DFT results

* hexagonal GdZnAl [P63mc]: DFT (r2SCAN) unit cell volume (6 atoms) 126.4 Å³
* hexagonal Ni7PdIn4 [P-6m2]: DFT (PBEsol) unit cell volume (Z = 1) 167.5 Å³
* KLiMgSe2 [I-4m2]: hybrid DFT (HSE06) unit cell volume (10 atoms) 253.6 Å³, volume per atom 25.36 Å³
* RbCdSb [P63/mmc]: hybrid DFT (HSE06) unit cell volume 227.9 Å³, number of formula units Z 2, volume per atom 37.98 Å³
* rhombohedral ordered Zr0.5Ti0.5Sb [R-3m]: DFT (LDA) unit cell volume (hexagonal axes) 262.6 Å³, number of atoms in the cell 12, volume per atom 21.88 Å³
* triclinic SrPdZr7O16 [P1]: r2SCAN0 unit cell volume (25 atoms) 310.2 Å³
* hexagonal Zr3Ti3CoSe2 [P-62m]: vdW-DF2 unit cell volume (9 atoms) 168.2 Å³
* monoclinic Cu2CdSiTe3Se [Cm]: DFT (PBEsol) unit cell volume 413.7 Å³, number of formula units Z 2
* tetragonal Y2Co3NiAs4 [P-4m2]: DFT (r2SCAN) unit cell volume (10 atoms) 156.0 Å³
* TiGeO4 [Cmmm]: DFT (PBE) unit cell volume (12 atoms) 122.8 Å³, volume per atom 10.24 Å³
* tetragonal Ca2CuSbO4 [P4/mmm]: MACE-MPA-0 (machine-learned potential) unit cell volume (Z = 1) 113.2 Å³, volume per atom 14.15 Å³
* trigonal YScGaN3 [P3m1]: PET-OMat-S+D3(BJ) (machine-learned potential) unit cell volume 70.09 Å³, number of formula units Z 1, volume per atom 11.68 Å³
* WGeSi [Cmcm]: DFT (r2SCAN) unit cell volume 171.2 Å³, number of atoms in the cell 12, volume per atom 14.27 Å³
* Hf4RhCu [P4/mmm]: hybrid DFT (HSE06) unit cell volume 113.3 Å³, number of formula units Z 1, volume per atom 18.89 Å³
* monoclinic ordered Na0.5Li1.5S [P21/m]: r2SCAN+rVV10 unit cell volume (12 atoms) 186.8 Å³, volume per atom 15.57 Å³
* orthorhombic Zr2TiIr2In3 [Amm2]: DFT (r2SCAN) unit cell volume (Z = 2) 309.6 Å³